Simulation summary

Calculations on Pd$_{2}$CuSn$_{2}$ [C2/m] with MACE-MPA-0 (machine-learned potential) yield a volume of the unit cell of 188.9 Å³ and a number of formula units Z of 2. With LDA, we obtain for B2 CoAl [Pm-3m] a volume of the unit cell of 21.95 Å³ and a number of formula units Z of 1. With r2SCAN+rVV10, we obtain for Na$_{6}$SrCaBi$_{2}$O$_{10}$ [C2] a volume of the unit cell (40 atoms) of 529.2 Å³. With rVV10, we obtain for L12 Ni3Pt [Pm-3m] a volume of the unit cell of 50.06 Å³ and a number of atoms in the cell of 4. With LDA, we obtain for PZT 50/50 (Pb$_{2}$ZrTiO$_{6}$) [Fm-3m] a volume of the unit cell (40 atoms) of 506.9 Å³ and a volume per atom of 12.67 Å³. Calculations on TiVMn$_{3}$ [P4/nmm] with r²SCAN yield a volume of the unit cell (10 atoms) of 140.5 Å³. Calculations on ScZrRuIr [Imm2] with r²SCAN yield a volume of the unit cell of 135.9 Å³, a number of formula units Z of 2 and a volume per atom of 16.98 Å³. With r²SCAN, we obtain for Cs$_{2}$CaSiO$_{4}$ [Pmn2$_{1}$] a volume of the unit cell of 319.2 Å³ and a number of formula units Z of 2. Calculations on RbKLiBi [P21/m] with r²SCAN yield a volume of the unit cell (8 atoms) of 314.6 Å³. With TPSS, we obtain for Mg$_{2}$Pt [I4/mcm] a volume of the unit cell of 227.7 Å³ and a number of formula units Z of 4. Calculations on CaV(PO$_{4}$)$_{2}$ [C2/m] with r2SCAN+U yield a volume of the unit cell (24 atoms) of 286.6 Å³ and a volume per atom of 11.94 Å³. With r²SCAN, we obtain for Os2Si [Pnma] a volume of the unit cell (Z = 4) of 160.0 Å³ and a volume per atom of 13.33 Å³. With PET-OMAD-S (machine-learned potential), we obtain for NbHfSi$_{2}$ [Pmmn] a volume of the unit cell of 131.1 Å³ and a number of formula units Z of 2. Calculations on CaHg2Te3 [Cc] with r2SCAN+rVV10 yield a volume of the unit cell (24 atoms) of 902.4 Å³. With MACE-MPA-0 (machine-learned potential), we obtain for rock-salt LaSb [Fm-3m] a volume of the unit cell of 282.8 Å³ and a number of atoms in the cell of 8. With PET-MAD-S 1.6 (machine-learned potential), we obtain for PtNiSi$_{2}$ [Pmc2$_{1}$] a volume of the unit cell (8 atoms) of 106.9 Å³ and a volume per atom of 13.36 Å³.